First-principles data

Q: What does PET-OMat-S (machine-learned potential) give for In6P3Sb2As [C2/m]?
A: The formation energy is 0.0 eV/atom.

Q: What does r2SCAN give for VTaSi [P4/nmm]?
A: The formation energy is -0.2 eV/atom.

Task: estimate the r2SCAN+U+rVV10 result for Fe(NO3)3·5H2O [P-1].
Answer: formation energy -0.9 eV/atom

Task: estimate the LDA result for C12H12N2Po2 [P-1] (remark: doubtful: it includes the strain energy of another functional's geometry).
Answer: formation energy 0.0 eV/atom

Task: estimate the PBEsol result for TiAlC2 [P4/mmm].
Answer: formation energy -0.1 eV/atom

Task: estimate the r2SCAN result for Tl2Se3 [P61].
Answer: formation energy -0.2 eV/atom

Q: What does r2SCAN give for Dy2InGe2 [P4/mbm]?
A: The formation energy is -0.8 eV/atom.

Q: What does r2SCAN give for LaZr3N4 [Pm-3m]?
A: The formation energy is -1.6 eV/atom.

Task: estimate the PBEsol result for NaInSe2 [C2].
Answer: formation energy -0.8 eV/atom

Task: estimate the SCAN result for KCaP [P-62m] (remark: doubtful: it includes the strain energy of another functional's geometry).
Answer: formation energy -0.6 eV/atom

Task: estimate the SCAN+rVV10 result for ScBiTe [P4/nmm].
Answer: formation energy -0.8 eV/atom

Task: estimate the r2SCAN result for Ni4CoFeS8 [F-43m].
Answer: formation energy -0.5 eV/atom

Task: estimate the r2SCAN result for CePr3N4 [Cmmm].
Answer: formation energy -1.6 eV/atom

Q: What does PBEsol give for Mo3N4 [Pm-3m]?
A: The formation energy is -0.3 eV/atom.

Q: What does LAK give for MgMoAu2 [P4/mmm] (remark: doubtful: it includes the strain energy of another functional's geometry)?
A: The formation energy is 0.0 eV/atom.

Task: estimate the r2SCAN result for LaZrO3 [Pnma].
Answer: formation energy -3.5 eV/atom

Q: What does r2SCAN give for orthorhombic lanthanum ultraphosphate?
A: The formation energy is -2.5 eV/atom.

Q: What does r2SCAN+rVV10 give for HfZrTiTeS5 [P1] (remark: doubtful: it includes the strain energy of another functional's geometry)?
A: The formation energy is -1.6 eV/atom.

Task: estimate the MS-B86bl result for In4PBi2Sb [P-4m2].
Answer: formation energy 0.0 eV/atom

Q: What does LDA give for Na2PtC6N6 [P-31m] (remark: doubtful: it includes the strain energy of another functional's geometry)?
A: The formation energy is 0.1 eV/atom.

Q: What does r2SCAN give for Li3HSe [Pm-3m]?
A: The formation energy is -1.0 eV/atom.

Q: What does r2SCAN give for Sc2ZrNbO [P4/mmm]?
A: The formation energy is -1.2 eV/atom.

Task: estimate the r2SCAN result for YMgAuO3 [R-3m].
Answer: formation energy -2.6 eV/atom

Q: What does r2SCAN give for Co2Hf2NbN5 [P-3m1]?
A: The formation energy is -1.0 eV/atom.